monoclinic silver scandium gallium oxide (Ag8ScGa7O16) (C2/m) by r²SCANh -> conventional cell volume (Z = 2) 774.4 Å³
YbPdF4 (I4/mcm) by r2SCAN meta-GGA -> cell volume 327.4 Å³, number of formula units Z 4, volume per atom 13.64 Å³
monoclinic lithium manganese fluoride (Li3MnF5) (P2_1) by DFT (PBE) -> unit-cell volume (18 atoms) 214.9 Å³
monoclinic magnesium cadmium zinc selenide (MgCdZn2Se4) (Pm) by DFT (PBE) -> conventional cell volume 207.5 Å³, number of formula units Z 1
Mo2Se3Te (C2/m) by optB88-vdW -> volume of the conventional unit cell 548.9 Å³, number of formula units Z 4
tetragonal hafnium molybdenum nitride (HfMoN) (P4/nmm) by DFT (PBEsol) -> cell volume (6 atoms) 77.45 Å³
tetragonal magnesium nitride (MgN2) (I4/mmm) by DFT (PBEsol) -> unit cell volume 58.77 Å³, number of atoms in the cell 6, volume per atom 9.795 Å³
MgTe (F-43m) by HSEsol -> unit cell volume (8 atoms) 265.3 Å³, volume per atom 33.16 Å³
orthorhombic Hg3SSe2 (Cmc2_1) by Stillinger-Weber (force field) -> cell volume V 650.2 Å³, number of formula units Z 4, volume per atom 27.09 Å³
Sc2Bi (P4/nmm) by MACE-MPA-0 (machine-learned potential) -> unit cell volume (Z = 2) 148.1 Å³
MgK2ZnH4F2 (I4/mmm) by PBEsol+D3(BJ) -> unit cell volume 237.1 Å³, number of formula units Z 2
orthorhombic Zn2CdS2Se (Imm2) by vdW-DF3-opt2 -> cell volume V 268.3 Å³, number of atoms in the cell 12
tetragonal barium nickel oxide (Ba4NiO5) (I4/m) by r2SCAN meta-GGA -> unit-cell volume 370.6 Å³, number of atoms in the cell 20, volume per atom 18.53 Å³
TiNbGe (P-62m) by r2SCAN meta-GGA -> cell volume V 148.0 Å³, number of formula units Z 3
hexagonal copper iron scandium oxide (Cu5FeSc6O13) (P-6m2) by HSE06 hybrid DFT -> conventional cell volume (25 atoms) 313.0 Å³
MoO(AsO4) (P4/n) by r²SCAN+U+rVV10 -> cell volume (Z = 2) 166.0 Å³
trigonal Cs3Sb2Br9 (cesium antimony bromide) (P-3m1) by r²SCAN+D3 -> cell volume 521.1 Å³, number of atoms in the cell 14
hexagonal InB7N8 (P-6m2) by PBE+D3(BJ) -> unit cell volume (Z = 1) 172.2 Å³, volume per atom 10.76 Å³
orthorhombic ZnBe3Te3S (Ima2) by HSE06 hybrid DFT -> conventional cell volume 693.8 Å³, number of atoms in the cell 32, volume per atom 21.68 Å³
rutile germania (P4_2/mnm) by rigid-ion Morse (force field) -> unit-cell volume (Z = 2) 56.42 Å³
VW3 (P4/mmm) by MS2 -> volume of the unit cell (Z = 1) 59.47 Å³
orthorhombic La-Pt-Zn compound LaPt4Zn (Cmmm) by MACE-MPA-0 (machine-learned potential) -> unit cell volume (Z = 2) 224.2 Å³
GaY2N3 (P3m1) by DFT (PBE) -> cell volume V 194.3 Å³, number of atoms in the cell 12
trigonal Cu-Sn compound Cu6Sn (P-3) by r2SCAN meta-GGA -> unit cell volume (70 atoms) 1020 Å³